Calculated properties

NiRhSe6 in P-1 by r²SCAN → elastic constant (C11) 143 GPa, elastic constant (C12) 27.3 GPa, elastic constant (C13) 19.0 GPa, elastic constant (C22) 146 GPa, elastic constant (C23) 2.5 GPa, elastic constant (C33) 54.6 GPa
TbNiGa4 in Cmcm by r²SCAN → elastic constant (C11) 176 GPa, elastic constant (C12) 51.8 GPa, elastic constant (C13) 80.8 GPa, elastic constant (C22) 181 GPa, elastic constant (C23) 57.5 GPa, elastic constant (C33) 153 GPa